Calculated properties

Within LDA, Ti2Sn (I4/mmm) is found to have a cell volume V of 103.1 Å³ and a number of atoms in the cell of 6.

MoW2Ta (Pm, monoclinic) was studied in PBEsol, where its unit-cell volume equals 63.98 Å³, its number of formula units Z equals 1 and its volume per atom equals 15.99 Å³.

TaNb2Te5 (C2/m) was studied in r2SCAN+rVV10, where its unit-cell volume equals 3411 Å³ and its number of formula units Z equals 16.

CdPO2Cl (P2_1/m, monoclinic) was studied in r²SCAN, where its unit cell volume equals 163.5 Å³, its number of atoms in the cell equals 10 and its volume per atom equals 16.35 Å³.

Within r2SCAN+rVV10, SbGaSe2Te (R3m) is found to have a unit cell volume (hexagonal axes) of 398.5 Å³ and a number of formula units Z of 3.

Hg5S4Te (R3m, rhombohedral) was studied in Stillinger-Weber (force field), where its conventional cell volume (hexagonal axes) equals 796.6 Å³ and its number of formula units Z equals 3.

Ag6RbCsTe4 (C2/m, monoclinic) was studied in PBEsol, where its conventional cell volume (24 atoms) equals 853.9 Å³.

CuLaPO (P4/nmm, tetragonal) was studied in r2SCAN+rVV10, where its cell volume V equals 134.7 Å³ and its number of formula units Z equals 2.

Within r²SCAN, TaZn2Sr4SbO10F2 (Cm, monoclinic) is found to have a unit cell volume (40 atoms) of 521.6 Å³.

Within WC, AlCu2Sr (P6_3/mmc, hexagonal) is found to have a unit cell volume of 164.7 Å³ and a number of formula units Z of 2.

Within r²SCAN, NaLiBa2F6 (Fm-3m) is found to have a conventional cell volume of 542.8 Å³ and a number of formula units Z of 4.

Within MACE-MPA-0 (machine-learned potential), MoRb2Cl4Br2 (I4/mmm, tetragonal) is found to have a volume of the conventional unit cell of 579.5 Å³ and a number of atoms in the cell of 18.

Within PET-OMAD-S (machine-learned potential), Ag3Te (I4/mmm, tetragonal) is found to have a unit cell volume of 308.9 Å³, a number of formula units Z of 4 and a volume per atom of 19.31 Å³.

Al2Mn2YC (P4/mmm, tetragonal) was studied in HSE06 (remark: doubtful: the cell isn't fully relaxed), where its unit-cell volume equals 87.40 Å³ and its number of atoms in the cell equals 6.

Within PBEsol, ReCdSr2O6 (Fm-3m, cubic) is found to have a unit cell volume of 550.0 Å³ and a number of formula units Z of 4.

HfYLaSe5 (Cmc2_1, orthorhombic) was studied in r2SCAN+rVV10, where its unit cell volume equals 856.0 Å³ and its number of atoms in the cell equals 32.

AlGaY2N4 (Cm, monoclinic) was studied in PBEsol, where its conventional cell volume equals 229.6 Å³ and its number of formula units Z equals 2.

Within r²SCAN, GaCu2Ba (R-3m, rhombohedral) is found to have a volume of the conventional unit cell (hexagonal axes) of 269.4 Å³ and a number of atoms in the cell of 12.

BaSO4 (I41/amd) was studied in PBE, where its unit cell volume equals 401.0 Å³ and its number of formula units Z equals 4.

Cu2SiO3 (Cmc2_1, orthorhombic) was studied in PBEsol, where its volume of the conventional unit cell equals 311.9 Å³ and its number of atoms in the cell equals 24.

ordered Si0.5Ge0.5 (R-3m, rhombohedral) was studied in PET-MAD-S 1.6 (machine-learned potential), where its conventional cell volume (hexagonal axes, 12 atoms) equals 256.8 Å³ and its volume per atom equals 21.40 Å³.

PdSe2 (Pa-3) was studied in r²SCAN, where its cell volume (Z = 4) equals 242.6 Å³.

Within LAK, Mg7In (P-6m2) is found to have a unit cell volume of 179.7 Å³ and a number of formula units Z of 1.

NiZr2Si2 (P4/mbm, tetragonal) was studied in mBEEF, where its unit cell volume (10 atoms) equals 158.6 Å³ and its volume per atom equals 15.86 Å³.